We ran r2SCAN+rVV10 on W$_{3}$CsO$_{9}$ (space group P6/mmm) and found that its unit-cell volume is 180.2 Å³ and its number of atoms in the cell is 13.

When HfGeO$_{4}$ (hafnium germanate) (space group I$\bar{4}$m2) is calculated with AM05, the unit-cell volume is 148.2 Å³, the number of atoms in the cell is 12 and the volume per atom is 12.35 Å³.

When Y$_{2}$SbO$_{2}$ (space group I4/mmm) is calculated with r2SCAN meta-GGA, the unit-cell volume is 196.2 Å³ and the number of atoms in the cell is 10.

We ran HSE06 hybrid DFT on ZnCuAgSiSe$_{4}$ (space group I$\bar{4}$) and found that its unit-cell volume (16 atoms) is 367.0 Å³.

We ran r2SCAN meta-GGA on Ti$_{3}$Mg$_{2}$O$_{8}$ (space group C2/m) and found that its unit-cell volume is 281.9 Å³ and its number of formula units Z is 2.

We ran r2SCAN meta-GGA on Ga$_{3}$Ru$_{2}$La$_{2}$ (space group P$\bar{1}$) and found that its unit-cell volume (Z = 1) is 143.0 Å³ and its volume per atom is 20.43 Å³.

We ran PET-OMat-S (machine-learned potential) on Mn (manganese metal) (space group Fm$\bar{3}$m) and found that its unit-cell volume (4 atoms) is 44.71 Å³.

We ran MACE-MPA-0 (machine-learned potential) on LiGaO$_{2}$ (lithium gallium oxide) (space group P4/mmm) and found that its unit-cell volume is 34.68 Å³, its number of atoms in the cell is 4 and its volume per atom is 8.670 Å³.